r²SCAN gives RhPdP (space group Pnma) (remark: metallic, and in good metals electrons carry most of the heat) a ratio of bulk to shear moduli (K/G) of 3.14, a longitudinal acoustic velocity of 5.29 km s⁻¹, a shear sound velocity of 2.50 km s⁻¹, a mean sound speed of 2.81 km s⁻¹, a Debye temperature of 349 K and a glass limit of κ_lat of 0.99 W/m-K.
r²SCAN predicts that Ca2Cu4Si3P (space group P4mm) (remark: metallic, and in good metals electrons carry most of the heat) has a ratio of bulk to shear moduli (K/G) of 1.55, a longitudinal acoustic velocity of 6.33 km s⁻¹, a shear sound velocity of 3.72 km s⁻¹, a mean sound speed of 4.13 km s⁻¹, a Debye temperature of 489 K and a glass limit of κ_lat of 1.2 W/m-K.
r²SCAN+rVV10 gives SrSn2Te3 (space group Immm) a ratio of bulk to shear moduli (K/G) of 1.98, a longitudinal acoustic velocity of 3.49 km s⁻¹, a shear sound velocity of 1.91 km s⁻¹, a mean sound speed of 2.13 km s⁻¹, a Debye temperature of 196 K and a glass limit of κ_lat of 0.39 W/m-K.
r²SCAN gives Zr6CuSe2 (space group P-62m) (remark: metallic, and in good metals electrons carry most of the heat) a ratio of bulk to shear moduli (K/G) of 1.94, a longitudinal acoustic velocity of 5.40 km s⁻¹, a shear sound velocity of 2.98 km s⁻¹, a mean sound speed of 3.32 km s⁻¹, a Debye temperature of 366 K and a glass limit of κ_lat of 0.87 W/m-K.
r²SCAN predicts that Ca4MgIn (space group C2/m) (remark: metallic, and in good metals electrons carry most of the heat) has a ratio of bulk to shear moduli (K/G) of 1.49, a longitudinal acoustic velocity of 4.41 km s⁻¹, a shear sound velocity of 2.62 km s⁻¹, a mean sound speed of 2.91 km s⁻¹, a Debye temperature of 267 K and a glass limit of κ_lat of 0.51 W/m-K.
r²SCAN+rVV10 predicts that K2Te3 (space group Pnma) has a ratio of bulk to shear moduli (K/G) of 1.80, a longitudinal acoustic velocity of 2.74 km s⁻¹, a shear sound velocity of 1.55 km s⁻¹, a mean sound speed of 1.72 km s⁻¹, a Debye temperature of 154 K and a glass limit of κ_lat of 0.29 W/m-K.
r²SCAN+rVV10 predicts that Ba3Sn2Sb2 (space group C2/m) has a ratio of bulk to shear moduli (K/G) of 1.86, a longitudinal acoustic velocity of 3.26 km s⁻¹, a shear sound velocity of 1.83 km s⁻¹, a mean sound speed of 2.03 km s⁻¹, a Debye temperature of 180 K and a glass limit of κ_lat of 0.34 W/m-K.
r²SCAN gives La3Ir7Pd2 (space group R-3m) (remark: metallic, and in good metals electrons carry most of the heat) a ratio of bulk to shear moduli (K/G) of 3.35, a longitudinal acoustic velocity of 4.27 km s⁻¹, a shear sound velocity of 1.97 km s⁻¹, a mean sound speed of 2.22 km s⁻¹, a Debye temperature of 250 K and a glass limit of κ_lat of 0.65 W/m-K.
r²SCAN predicts that Ba5Pt2Sn (space group I4/mcm) (remark: metallic, and in good metals electrons carry most of the heat) has a ratio of bulk to shear moduli (K/G) of 2.66, a longitudinal acoustic velocity of 2.52 km s⁻¹, a shear sound velocity of 1.26 km s⁻¹, a mean sound speed of 1.41 km s⁻¹, a Debye temperature of 126 K and a glass limit of κ_lat of 0.25 W/m-K.
r²SCAN+rVV10 predicts that Sr2HfS4 (space group Pbam) has a ratio of bulk to shear moduli (K/G) of 1.83, a longitudinal acoustic velocity of 4.74 km s⁻¹, a shear sound velocity of 2.67 km s⁻¹, a mean sound speed of 2.97 km s⁻¹, a Debye temperature of 304 K and a glass limit of κ_lat of 0.66 W/m-K.
r²SCAN+rVV10 predicts that GaAlSe3 (space group Cmc21) has a ratio of bulk to shear moduli (K/G) of 1.85, a longitudinal acoustic velocity of 3.73 km s⁻¹, a shear sound velocity of 2.09 km s⁻¹, a mean sound speed of 2.33 km s⁻¹, a Debye temperature of 244 K and a glass limit of κ_lat of 0.55 W/m-K.
r²SCAN gives Zr5Pd (space group P4/mmm) (remark: metallic, and in good metals electrons carry most of the heat) a ratio of bulk to shear moduli (K/G) of 2.84, a longitudinal acoustic velocity of 4.60 km s⁻¹, a shear sound velocity of 2.25 km s⁻¹, a mean sound speed of 2.53 km s⁻¹, a Debye temperature of 270 K and a glass limit of κ_lat of 0.65 W/m-K.
r²SCAN predicts that V6Ga2P (space group P-62m) (remark: metallic, and in good metals electrons carry most of the heat) has a ratio of bulk to shear moduli (K/G) of 1.34, a longitudinal acoustic velocity of 5.91 km s⁻¹, a shear sound velocity of 3.61 km s⁻¹, a mean sound speed of 3.99 km s⁻¹, a Debye temperature of 495 K and a glass limit of κ_lat of 1.3 W/m-K.
r²SCAN gives BaRh3Sn2 (space group P6/mmm) (remark: metallic, and in good metals electrons carry most of the heat) a ratio of bulk to shear moduli (K/G) of 1.86, a longitudinal acoustic velocity of 4.67 km s⁻¹, a shear sound velocity of 2.61 km s⁻¹, a mean sound speed of 2.91 km s⁻¹, a Debye temperature of 313 K and a glass limit of κ_lat of 0.72 W/m-K.
r²SCAN+U predicts that Ba2NbVO6 (space group I4/mmm) has a ratio of bulk to shear moduli (K/G) of 1.65, a longitudinal acoustic velocity of 6.81 km s⁻¹, a shear sound velocity of 3.94 km s⁻¹, a mean sound speed of 4.37 km s⁻¹, a Debye temperature of 550 K and a glass limit of κ_lat of 1.5 W/m-K.
r²SCAN+rVV10 gives Y3In3ZrSe8 (space group R-3m) a ratio of bulk to shear moduli (K/G) of 1.47, a longitudinal acoustic velocity of 3.70 km s⁻¹, a shear sound velocity of 2.21 km s⁻¹, a mean sound speed of 2.45 km s⁻¹, a Debye temperature of 238 K and a glass limit of κ_lat of 0.48 W/m-K.